DFT results

[optB88-vdW] orthorhombic ordered Mg0.25Zn0.75Te0.75Se0.25 (space group #38): cell volume = 463.6 Å³, number of atoms in the cell = 16, volume per atom = 28.98 Å³
[rev-vdW-DF2] Pb3HgSnTe5 (space group R3m): unit-cell volume (hexagonal axes, Z = 3) = 1022 Å³
[r2SCAN meta-GGA] Ca2Fe2Ni15 (space group R-3m): conventional cell volume (hexagonal axes, 57 atoms) = 712.5 Å³
[HSE06 hybrid DFT] HfTi2C3 (space group P-3m1): unit cell volume (Z = 2) = 155.3 Å³
[r2SCAN meta-GGA] monoclinic HfTa2W4 (space group #12): unit cell volume = 238.4 Å³, number of atoms in the cell = 14
[r²SCAN+SOC] trigonal In2Ga4PBi5 (space group #156): volume of the conventional unit cell = 385.8 Å³, number of atoms in the cell = 12
[MS1] tetragonal ordered GaP0.4As0.2Sb0.4 (space group #119): unit cell volume (20 atoms) = 483.8 Å³
[r2SCAN meta-GGA] rhombohedral Zr2TiN (space group #166): cell volume (hexagonal axes, 12 atoms) = 204.4 Å³
[r2SCAN meta-GGA] NbVGaC (space group P-3m1): unit cell volume (Z = 2) = 105.4 Å³
[r2SCAN meta-GGA] hexagonal Mg2NiSn (space group #194): volume of the conventional unit cell = 145.0 Å³, number of atoms in the cell = 8
[r²SCAN+rVV10] La4Te3 (space group I-43d): conventional cell volume = 882.3 Å³, number of atoms in the cell = 28
[MACE-MPA-0 (machine-learned potential)] orthorhombic Au2In2SnSb (space group #25): unit cell volume = 310.4 Å³, number of atoms in the cell = 12, volume per atom = 25.87 Å³
[r²SCAN+rVV10+SOC] gamma-cesium tin bromide: unit-cell volume (20 atoms) = 712.6 Å³
[rev-vdW-DF2] monoclinic bismuth bromide (BiBr3) (space group #14): volume of the unit cell (8 atoms) = 284.5 Å³, volume per atom = 35.56 Å³
[r²SCAN+D3(BJ)] trigonal Hf2TiS6 (space group #164): conventional cell volume = 191.7 Å³, number of atoms in the cell = 9, volume per atom = 21.30 Å³
[vdW-DF3-opt2] rhombohedral NaBiTeS (space group #160): volume of the unit cell (hexagonal axes) = 333.4 Å³, number of formula units Z = 3, volume per atom = 27.78 Å³